Ca2Cr(PO4)2·2H2O (P-1)
functional: r²SCAN+U
E_f: -2.36 eV atom⁻¹

orthorhombic TiCrSb (Pnma)
functional: mBEEF
remark: doubtful: it includes the strain energy of another functional's geometry
E_f: -0.24 eV atom⁻¹

sodalite-type Cd4Al6O12Te
functional: DFT-r2SCAN
E_f: -2.55 eV atom⁻¹

monoclinic C6H6AgNO4 (P21/c)
functional: r²SCAN+rVV10
E_f: -0.38 eV atom⁻¹

orthorhombic UTiNb2O10 (Fddd)
functional: DFT-r2SCAN
E_f: -3.10 eV atom⁻¹

MgAg2GeS4 (I-4)
functional: BEEF-vdW
E_f: -0.61 eV atom⁻¹

tetragonal CaPdGa6 (P4/mmm)
functional: DFT-r2SCAN
E_f: -0.45 eV atom⁻¹

trigonal TlGeGaF6 (P3)
functional: DFT (LDA)
remark: doubtful: it includes the strain energy of another functional's geometry
E_f: -2.37 eV atom⁻¹

TaFe5C (P4/mmm)
functional: DFT-r2SCAN
E_f: -0.11 eV atom⁻¹

tetragonal FeSc2TaS6 (I41/amd)
functional: r²SCAN+rVV10
E_f: -1.50 eV atom⁻¹

monoclinic Ca5Zn4 (C2/m)
functional: DFT-r2SCAN
E_f: -0.20 eV atom⁻¹

Rb2MgBr2Cl2 (I4/mmm)
functional: DFT-r2SCAN
E_f: -2.03 eV atom⁻¹

monoclinic W2Mo3S10 (Cm)
functional: r²SCAN+D3(BJ)
E_f: -1.04 eV atom⁻¹

tetragonal NbV5Ir2 (P-4m2)
functional: DFT-r2SCAN
E_f: -0.51 eV atom⁻¹

AcCuCl4 (I41/a)
functional: r²SCAN+rVV10
E_f: -2.13 eV atom⁻¹

tetragonal MoPd5Te (P4/mmm)
functional: TM
remark: doubtful: it includes the strain energy of another functional's geometry
E_f: -0.05 eV atom⁻¹

monoclinic Mn3Ga2O8 (C2/m)
functional: r²SCAN+U
E_f: -2.02 eV atom⁻¹

monoclinic LaYTaNbO8 (C2)
functional: DFT-HSE06
E_f: -3.38 eV atom⁻¹

AgSn4 (Ccce)
functional: OFR2
E_f: 0.08 eV atom⁻¹

orthorhombic Tc2Co3Al (Cmmm), nonmagnetic calculation
functional: DFT-r2SCAN
E_f: 0.01 eV atom⁻¹

orthorhombic FrBaPS4 (Pnma)
functional: r²SCAN+rVV10
E_f: -1.44 eV atom⁻¹

tetragonal NaAgPbF6 (P42nm)
functional: DFT-r2SCAN
E_f: -2.14 eV atom⁻¹

RbCrSe2 (R-3m)
functional: OFR2
E_f: -0.94 eV atom⁻¹

tetragonal YInCu2O2Se2 (P4mm)
functional: DFT-r2SCAN
E_f: -1.48 eV atom⁻¹